Calculated properties

formula	symmetry	case	method	remark	result
orthorhombic In₄NiPr	Cmcm, No. 63	-	DFT (r2SCAN)	-	spin polarization of the current (negative for minority spin) 0.00 %; minimum plasma frequency over all directions 3.10 eV; free-carrier plasma frequency along the direction where it is highest 4.74 eV; electron mean free path–resistivity product λρ_0 20.1 10⁻¹⁶ Ω m²; resistivity × electron MFP, best axis 15.6 10⁻¹⁶ Ω m²; ρ0λ along the worst transport axis 31.5 10⁻¹⁶ Ω m²
La2Pt	C2/m	-	DFT (r2SCAN)	-	La 5d PDOS at EF (states/eV/La atom) 0.91; La 4f PDOS at EF (states/eV/La atom) 0.099; Pt 5d PDOS at EF (states/eV/Pt atom) 0.13
cubic AuSr₂Sb	Fm3̄m, No. 225	-	DFT (r2SCAN)	-	average volume per atom 30.7 A^3/atom
tetragonal CuZr₂	I4/mmm, No. 139	dilute Sn dopant	DFT (r2SCAN)	it replaces Cu	enthalpy of solution at saturation 1.02 eV; solute-induced volume change 13.0 Å³ per solute atom
tetragonal Zn₄Au₃PdBa₂	P4̄m2, No. 115	-	DFT (r2SCAN)	-	CIELAB lightness L* 83; CIELAB red-green coordinate a* -2; colour coordinate b* 1; C*ab 2
triclinic InBa₂F₈	P1̄, No. 2	-	DFT (r2SCAN)	-	shortest F–F bond length 1.99 Å; dNN(In–F) 2.07 Å; dNN(Ba–F) 2.65 Å
kappa-NiMo₄Zr₉	-	-	DFT (r2SCAN)	-	absorption cross section per particle volume (C_abs/V) for a small sphere immersed in water, 400 to 700 nm 12 μm²/μm³; absorption cross section per particle volume (C_abs/V) for a small sphere immersed in water, 700 to 1350 nm 3.5 μm²/μm³
CdAg₂P₂S₆	-	P(S)× in a sheet, 33-atom simulation cell, with respect to the elemental phases	PET-OMat-S (machine-learned potential)	-	defect formation energy 1.64 eV
orthorhombic Au₅Sc	Cmmm, No. 65	-	DFT (r2SCAN)	-	position of the reflectivity dip 500 nm; reflectivity at the bottom of the spectral dip 36 %
Nd2MgIrO6	P21/c	-	r²SCAN shifted to the HSE06 gap	-	refractive index (589 nm, 48° from c) 1.13; refractive index for 589 nm light polarised parallel to the b-axis 0.96; 589 nm refractive index along an indicatrix axis inclined at 13° to a 1.31
SrNiIrCu	R3m	-	DFT (r2SCAN)	-	modulus of the nickel nuclear quadrupole coupling e²Qq/h 32.7 MHz; max. NQR freq. (Ni) 16.3 MHz; principal component of the electric field gradient at the copper site 3.10 ×10²¹ V/m²; copper electric field gradient (EFG) asymmetry parameter 0.00; modulus of the copper nuclear quadrupole coupling e²Qq/h 16.5 MHz; max. NQR freq. (Cu) 8.24 MHz
tetragonal GaTiSb	P4/nmm, No. 129	-	DFT (r2SCAN)	-	per-atom electron population of the occupied Sb(5s) states 1.6; normalized first moment of the occupied Sb 5s projected density of states about EF -9.32 eV; per-atom electron population of the occupied Sb(5p) states 3.5; normalized first moment of the occupied Sb 5p projected density of states about EF -2.87 eV
La5AgTi2O7S5	Pnma	-	DFT (r2SCAN)	-	E_form -2.98 eV/atom
triclinic Zr₂Ba₅P₃	P1̄, No. 2	-	DFT (r2SCAN)	the magnetic order is undecided	net magnetization 0.05 μB/atom
lizardite (Mg₃H₄Si₂O₉)	P31m, No. 157	2D slab, 2-layer-thick film	SevenNet-l3i5+D3(BJ) (machine-learned potential)	-	cleavage energy Ecl 0.80 J/m^2
tetragonal PbSe₂	I4/mcm, No. 140	-	HSE06 with spin–orbit coupling	-	thermoelectric power of the undoped crystal parallel to the a axis at 300 K -69 uV/K; thermoelectric power of the undoped crystal parallel to the a axis at 600 K -64 uV/K; thermoelectric power of the undoped crystal parallel to the a axis at 900 K -42 uV/K; undoped c-axis Seebeck coefficient at 300 K -1 uV/K; undoped c-axis Seebeck coefficient at 600 K -26 uV/K; undoped c-axis Seebeck coefficient at 900 K -53 uV/K
hexagonal La₂O₃	P3̄m1, No. 164	V(O)	hybrid DFT (HSE06)	-	total magnetization for charge state q = +2 0 Bohr magnetons; total magnetization for charge state q = +1 1 Bohr magnetons; total magnetization for charge state q = 0 0 Bohr magnetons
orthorhombic In₂Rh	Cmc2₁, No. 36	+3% uniaxial deformation along [001]	DFT (PBEsol)	-	average volume per atom 21.8 A^3/atom
tetragonal ZnCoLa₂N	P4/mmm, No. 123	-	DFT (r2SCAN)	-	modulus of the cobalt nuclear quadrupole coupling e²Qq/h 84.2 MHz; max. NQR freq. (Co) 18.0 MHz; principal component of the electric field gradient at the nitrogen site 0.27 ×10²¹ V/m²; nitrogen electric field gradient (EFG) asymmetry parameter 0.00; modulus of the nitrogen nuclear quadrupole coupling e²Qq/h 0.135 MHz; max. NQR freq. (N) 0.101 MHz
C12H22CaO14	C2	electrons	HSE06 with spin–orbit coupling	-	Seebeck coefficient at 300 K and a carrier concentration of 1e+18 cm⁻³ -672 uV/K; Seebeck coefficient at 300 K and a carrier concentration of 1e+19 cm⁻³ -473 uV/K; Seebeck coefficient at 300 K and a carrier concentration of 1e+20 cm⁻³ -276 uV/K; Seebeck coefficient at 300 K and a carrier concentration of 1e+21 cm⁻³ -83 uV/K
cubic VLiRb₂F₆	Fm3̄m, No. 225	Co(V), substituted fraction x = 1/4	DFT (r2SCAN)	doubtful: the average over energy may be far from the value at the Fermi level itself, and can even change the other way	density of states within about 0.4 eV of the Fermi energy 0.421 states/eV per atom; spin polarization P close to the Fermi level 49.75 %
monoclinic CoK₂Cl₄	P2₁/c, No. 14	-	r²SCAN+U+rVV10	Some of its fitted couplings may be false, so none of these values can be relied on	asymptotic Curie temperature -0.57 K
SnGeSi	P3m1	-	DFT (PBEsol)	-	average volume per atom 25.5 A^3/atom
monoclinic CoCsF₃	C2/m, No. 12	T = 300 K	r²SCAN+U	-	100 × F_cubic/F_harmonic at classical thermal displacements 27; 4ph percentage of the scattering rate of heat-carrying modes 9; percentage contribution of tunneling to thermal conductivity 16